tetragonal Sr₂Ag₂TeSF₂ (P4mm, #99)
functional: r²SCAN
highest polar longitudinal frequency: 359 cm-1